{"formula": "trigonal SiGeBi2Se6", "sg": "P31m", "xc": "r²SCAN+rVV10", "remark": "doubtful", "electron effective mass m* [m_0]": 0.17}
{"formula": "tetragonal Sr2ScNi3As4", "sg": "P-4m2", "xc": "r2SCAN", "atomic volume [Å³/atom]": 19}